DFT results

formula	space group	method	remark	ΔH$_{mix}$ from the Fm$\bar{3}$m end members Ag and Cu [meV/atom]
Ag$_{3}$Cu$_{5}$	I4/mmm, No. 139	EAM (force field)	doubtful: the cell and its end members may not have kept one structure	110.1